First-principles data

Co3Ag3Sn2 (space group R3m) / MACE-MPA-0 (machine-learned potential) / volume of the conventional unit cell (hexagonal axes, 24 atoms) 393.6 Å³
c-elemental silicon / DFT (PBE) / volume of the conventional unit cell (8 atoms) 163.7 Å³